Computed values

| Formula | Space group | Theory | Result |
|---|---|---|---|
| MnPt4Ni3 | P4mm, no. 99 | DFT (PBE) | volume of the conventional unit cell (8 atoms) 109.8 Å³ |
| La2HfO4 | Pnma | r2SCAN meta-GGA | unit-cell volume (28 atoms) 521.4 Å³ |
| ordered InGa0.5Al0.5S3 | P-6m2, no. 187 | RPBE+D3 | unit-cell volume 213.1 Å³; number of atoms in the cell 10 |
| U2Co3Al | P6_3/mmc, no. 194 | DFT (PBE) | cell volume V (12 atoms) 175.1 Å³ |
| ordered AlAs0.25P0.75 | P-43m, no. 215 | PET-OMAD-S (machine-learned potential) | unit cell volume 168.3 Å³; number of atoms in the cell 8 |
| BaReH9 | P63/mmc | DFT (PBE) | unit cell volume 231.7 Å³; number of atoms in the cell 22 |
| HfTi5Rh8In2 | P2/m | r2SCAN meta-GGA | conventional cell volume 247.8 Å³; number of formula units Z 1 |
| K4NaNp3O12 | I4/mmm, no. 139 | r2SCAN+U | volume of the conventional unit cell (40 atoms) 627.6 Å³; volume per atom 15.69 Å³ |
| CuAlS2 (copper aluminium disulphide) | P-4m2, no. 115 | DFT (PBEsol) | unit cell volume 72.18 Å³; number of atoms in the cell 4; volume per atom 18.05 Å³ |
| NbCo3B2 | R-3m | DFT (PBE) | conventional cell volume (hexagonal axes, 54 atoms) 528.1 Å³; volume per atom 9.780 Å³ |
| ordered Si0.125Ge0.875 | P3m1, no. 156 | GFN1-xTB (tight binding) | volume of the conventional unit cell (8 atoms) 192.1 Å³ |
| UMoO4 | Cmmm, no. 65 | r2SCAN+U | unit cell volume 162.5 Å³; number of formula units Z 2; volume per atom 13.54 Å³ |